Simulation summary

Calculations on orthorhombic ZnSiN₂ with r2SCAN+rVV10 yield a cell volume of 163.5 Å³ and a number of formula units Z of 4.
Calculations on BiAsO3 in P21 with r2SCAN+D4 yield a volume of the conventional unit cell of 152.4 Å³ and a number of atoms in the cell of 10.
Calculations on Ge₃Si₈C₃ in Cm with PBE+D3(BJ) yield a unit-cell volume (Z = 2) of 460.2 Å³ and a volume per atom of 16.44 Å³.
With rev-vdW-DF2, we obtain for BaSr₂CaTe₄ in P2/m a volume of the conventional unit cell of 299.5 Å³ and a number of formula units Z of 1.
With r²SCAN, we obtain for In₄Os₃TcO₁₄ in R3̄m a unit cell volume (hexagonal axes, 66 atoms) of 761.0 Å³.
Calculations on CsPd₁₂Ag₃S₂ in P3̄ with r²SCAN yield a unit-cell volume of 338.2 Å³ and a number of atoms in the cell of 18.
With PBE+U, we obtain for AgAu2VO4 in C2/c a conventional cell volume of 546.6 Å³ and a number of formula units Z of 4.
With LDA, we obtain for SiC in P3m1 a volume of the conventional unit cell of 62.69 Å³ and a number of atoms in the cell of 6.
Calculations on SnPSe₃ in P2₁/c with PET-MAD-S 1.6 (machine-learned potential) yield a volume of the unit cell (Z = 4) of 534.4 Å³.
With r²SCAN, we obtain for CaScGa₃ in Cmcm a cell volume (20 atoms) of 422.8 Å³.
Calculations on Ga₃B₂P₅ in Imm2 with r2SCAN+rVV10 yield a cell volume V (Z = 2) of 327.1 Å³ and a volume per atom of 16.36 Å³.
Calculations on SmCoCu4Cd in R-3m with PBE yield a cell volume V (hexagonal axes) of 660.7 Å³, a number of formula units Z of 6 and a volume per atom of 15.73 Å³.